MgLu$_3$Rh$_3$ZnCu [Pm] by PET-OMAD-S (machine-learned potential) => bulk modulus K 107 GPa
USb [P63/mmc], started as NiAs type by PET-OMat-S (machine-learned potential) => bulk modulus K 61 GPa; vs observed: USb (6-coordinated, Fm-3m): bulk modulus 62 GPa
CCo3DyNi [P6/mmm] by DFT-r2SCAN => bulk modulus K 186 GPa
Li$_6$YLuAs$_4$ [C2/m] by DFT-PBEsol => bulk modulus K 59 GPa